Computed values

Calculations on Gd3YV4O16 (space group C222, #21) with r2SCAN meta-GGA yield an energy above hull of 1 meV/atom, a cohesive energy of 6.61 eV/atom and a density of 5.18 g/cm³.
With r2SCAN+rVV10, we obtain for non-crystalline Se0.4S0.23Sb0.21Ge0.16 (remark: a learned potential made the glass) a harmonic heat capacity (100 K) of 0.215 J/(g K), a harmonic heat capacity (150 K) of 0.261 J/(g K), a harmonic heat capacity (200 K) of 0.285 J/(g K), a harmonic heat capacity (250 K) of 0.298 J/(g K), a harmonic heat capacity (300 K) of 0.306 J/(g K) and a harmonic heat capacity (400 K) of 0.315 J/(g K).
With PBEsol with the coupling to phonons, we obtain for orthorhombic CuS a Sommerfeld coefficient γ of 1.74 mJ/(mol K²).
Calculations on O on Cl's site in HgCd3Cl8 (space group R-3m) (site 18h at 0.16 0.84 0.58, in equilibrium with the phases into which the crystal would decompose) with r2SCAN+rVV10 with HSE06 band edges yield a formation energy with Fermi level at valence band top (charge +2) of 0.92 eV, a formation energy with Fermi level at valence band top (charge +1) of 0.96 eV, a formation energy with Fermi level at valence band top (charge 0) of 2.12 eV and a formation energy with Fermi level at valence band top (charge -1) of 3.79 eV.